When Ni1 O5 Pd4 [P4$_{2}$/m] (temperature: 300) is calculated with Boltzmann equation in PET-OMat, on a structure that the potential relaxed and DFT didn't, the mean relative phonon linewidth at room temperature (BTE, machine-learning potential) is 0.47 %, the relative coherence contribution to the lattice thermal conductivity at room temperature (BTE, machine-learned potential) is 0.72 %, the 4ph share of the total scattering rate of heat-carrying phonons at room temperature (phonon BTE with an ML potential) is 10.7 % and the cutoff MFP giving half of the total lattice thermal conductivity at room temperature by the BTE with a machine-learned force field is 155.2 nm.